Computed values

We ran DFT-PBE on C$_4$Dy$_2$Mn$_{13}$Sm$_2$ [Cmmm] and found that its volume of the conventional unit cell is 605.2 Å³ and its number of atoms in the cell is 42.

We ran r2SCAN+rVV10 on Ba2CuO2Br [R-3m] and found that its unit cell volume (hexagonal axes) is 462.1 Å³ and its number of atoms in the cell is 18.

We ran SevenNet-0 (machine-learned potential) on HfO$_6$Pb$_2$Sn [P4/mmm] and found that its conventional cell volume (Z = 1) is 141.8 Å³ and its volume per atom is 14.18 Å³.

We ran DFT-r2SCAN on Ag$_5$Ba$_2$S$_6$Y [C2/m] and found that its volume of the unit cell is 651.8 Å³, its number of atoms in the cell is 28 and its volume per atom is 23.28 Å³.

We ran DFT-HSE06 on NiPt$_2$Rh [P4/mmm] and found that its conventional cell volume is 55.81 Å³, its number of atoms in the cell is 4 and its volume per atom is 13.95 Å³.

We ran r2SCANh on Zn8Al7GeSiP7S8 [Cm] and found that its unit cell volume is 1290 Å³, its number of formula units Z is 2 and its volume per atom is 20.15 Å³.

We ran DFT-PBE on NiTaW$_2$ [P4/nmm] and found that its unit-cell volume is 122.5 Å³ and its number of atoms in the cell is 8.

We ran DFT-PBE on IrSr$_2$V$_3$ [P6$_3$/mmc] and found that its unit cell volume (Z = 2) is 283.7 Å³.

We ran r2SCAN+rVV10 on Al$_4$InN$_2$P$_3$ [R3m] and found that its unit-cell volume (hexagonal axes, 30 atoms) is 514.5 Å³.

When rock-salt BaO is calculated with rigid-ion Morse (force field), the unit cell volume is 166.5 Å³ and the number of formula units Z is 4.

When CGe$_7$ [P$\bar{4}$3m] is calculated with PET-MAD-S 1.6 (machine-learned potential), the volume of the unit cell is 157.4 Å³ and the number of atoms in the cell is 8.

When Mo$_2$P$_4$TaW [Amm2] is calculated with DFT-r2SCAN, the unit cell volume is 236.4 Å³ and the number of atoms in the cell is 16.